Calculated properties

[r2SCAN+rVV10] BF3 (space group P2_1/c, No. 14): C44 = 2.0 GPa, C55 = 9.6 GPa, C66 = 4.7 GPa, C15 = -0.6 GPa, C25 = -0.3 GPa, C35 = 4.3 GPa